Simulation summary

GGA-PBE run on Sr₂CoWS₆ (strontium cobalt tungsten sulfide) (#225) (remark: another spin order may be lower) finished: total magnetization = 1.31 μB per formula unit
GGA-PBE run on HfFe₆Ge₆ (hafnium iron germanide) (#191) (remark: other calculations of this phase find no net moment) finished: total magnetization = 10.98 μB per formula unit